Computed values

* FeCr₂TiO₆ (iron chromium titanium oxide) [#1]: r²SCAN+U shortest Ti–O distance 1.89 Å, shortest Cr–O distance 1.95 Å, shortest Fe–O distance 1.99 Å
* Hf₅Te₄(110) (I4/m)/In₅Cl₉(01-12) (R-3c): r²SCAN+rVV10 (remark: this method failed a lab check: work of separation) work per unit area to separate the interface into two free surfaces 0.84 J/m²
* B₃PAsSb [#8], under uniaxial strain of +0.8% in the [100] direction: PET-OMAD-S (machine-learned potential) direction-averaged lattice contribution to the thermal conductivity at room temperature 133.9 W/mK, isotopically pure lattice thermal conductivity κ_pure at room temperature, averaged over x, y and z 149.4 W/mK
* Hf₃Si₂ (hafnium silicide) [#127], (001)-plane biaxial strain: +1%: DFT (PBEsol) wavenumber of the lowest-lying optical phonon at the Brillouin zone centre (negative if imaginary) 97.65 cm^-1